DFT (PBEsol) predicts that chalcopyrite copper indium sulfide has a conventional cell volume of 333.0 Å³, a number of atoms in the cell of 16 and a volume per atom of 20.81 Å³.
r2SCAN meta-GGA predicts that Nb2MoO6 (P2_1/c) has a conventional cell volume of 411.8 Å³, a number of atoms in the cell of 36 and a volume per atom of 11.44 Å³.
DFT (PBEsol) gives ZrTaSi4 (F222) a conventional cell volume (Z = 4) of 364.3 Å³.
DFT (PBEsol) predicts that HgSc4As4Se (R3m) has a conventional cell volume (hexagonal axes) of 836.2 Å³ and a number of atoms in the cell of 30.
HSEsol predicts that HfZr4 (I4/m) has a conventional cell volume (10 atoms) of 226.1 Å³.
r2SCAN+rVV10 predicts that SrMg2Bi2 (P-3m1) has a conventional cell volume (5 atoms) of 158.2 Å³.
r2SCAN meta-GGA gives Pb2In3GaO8 (R-3m) a conventional cell volume (hexagonal axes, 42 atoms) of 609.0 Å³.
DFT (PBEsol) predicts that Ge2Si3 (C2/m) has a conventional cell volume of 423.3 Å³ and a number of atoms in the cell of 20.
DFT (PBE) gives Ta2VMn3Ga3 (Ima2) a conventional cell volume (Z = 4) of 522.0 Å³.
DFT (PBEsol) predicts that scandium monoxide (Pmmn) has a conventional cell volume of 169.8 Å³ and a number of atoms in the cell of 12.
DFT (PBEsol) gives BaAs3 (P21/c) a conventional cell volume of 442.5 Å³ and a number of formula units Z of 4.
SevenNet-l3i5 (machine-learned potential) gives CdSnZn2Te4 (C2) a conventional cell volume (16 atoms) of 559.1 Å³.
MS-PBEl gives Tl2Se5 (I4/m) a conventional cell volume of 442.1 Å³ and a number of atoms in the cell of 14.
DFT (PBEsol) gives ZnBe3Mo4N8 (Pm) a conventional cell volume of 145.8 Å³, a number of formula units Z of 1 and a volume per atom of 9.110 Å³.
DFT (PBE) predicts that AsTaO4 (Cmcm) has a conventional cell volume of 334.4 Å³ and a number of formula units Z of 4.
r2SCAN meta-GGA gives Pb3SnSe4 (C2/m) a conventional cell volume (16 atoms) of 463.2 Å³.
PET-OMAD-S (machine-learned potential) gives V4Mo (R-3m) a conventional cell volume (hexagonal axes) of 200.8 Å³ and a number of formula units Z of 3.
r2SCAN+rVV10 predicts that Ba4SnS5 (R-3m) has a conventional cell volume (hexagonal axes, 30 atoms) of 929.7 Å³.
DFT-LDA gives Ag6CuNiIn4 (Cm) a conventional cell volume of 402.9 Å³ and a number of formula units Z of 2.
SevenNet-0 (machine-learned potential) predicts that tetrataenite (NiFe) has a conventional cell volume of 22.60 Å³, a number of atoms in the cell of 2 and a volume per atom of 11.30 Å³.
DFT (PBEsol) gives Ca2MnO3 (Immm) a conventional cell volume (12 atoms) of 149.5 Å³.
r2SCAN meta-GGA gives beta-diniobium nitride a conventional cell volume of 121.2 Å³, a number of formula units Z of 3 and a volume per atom of 13.47 Å³.
r2SCAN+D4 predicts that dimorphite (tetraarsenic trisulfide) has a conventional cell volume (Z = 4) of 753.5 Å³.
r2SCAN meta-GGA predicts that Ir5Sn7 (I4mm) has a conventional cell volume of 477.3 Å³, a number of formula units Z of 2 and a volume per atom of 19.89 Å³.
DFT (PBEsol) gives CsLi2Bi (Pmmn) a conventional cell volume (8 atoms) of 259.7 Å³.
SevenNet-0 (machine-learned potential) predicts that SnPtS3Se (Ima2) has a conventional cell volume of 575.3 Å³ and a number of atoms in the cell of 24.
DFT (PBE) gives NaAsCO (R3m) (remark: doubtful: it relaxed to a cell whose proportions differ from the given one's by over 8%) a conventional cell volume (hexagonal axes) of 395.7 Å³, a number of atoms in the cell of 12 and a volume per atom of 32.98 Å³.
r2SCAN meta-GGA predicts that CuAlGe (F-43m) has a conventional cell volume of 189.6 Å³ and a number of formula units Z of 4.
r2SCAN meta-GGA gives HfZrN2 (P4/mmm) a conventional cell volume of 47.10 Å³ and a number of atoms in the cell of 4.
HISS predicts that SnSi3GeO9 (C2) has a conventional cell volume (28 atoms) of 323.7 Å³ and a volume per atom of 11.56 Å³.
DFT (PBE) predicts that antifluorite magnesium germanide (Fm-3m) has a conventional cell volume of 264.2 Å³ and a number of formula units Z of 4.
MACE-MPA-0 (machine-learned potential) predicts that Pt4GeSi (P-6m2) has a conventional cell volume of 91.77 Å³ and a number of atoms in the cell of 6.